When Ag2MgGeS4 [I-4] is calculated with a fit to the RPA's screening (on r2SCAN's bands), the screening parameter is 1.24 Å⁻¹. When GeIrSe [Pbca, orthorhombic] is calculated with a fit to the RPA's screening (on r2SCAN's bands), the screening parameter is 1.38 Å⁻¹. We ran a fit to the RPA's screening (on r2SCAN's bands) on YAl(BO₃)₂ [P6₃/m, hexagonal] and found that its screening parameter is 1.48 Å⁻¹. We ran a fit to the RPA's screening (on r2SCAN's bands) on BeIn₂Te₄ [I-4, tetragonal] and found that its screening parameter is 1.15 Å⁻¹.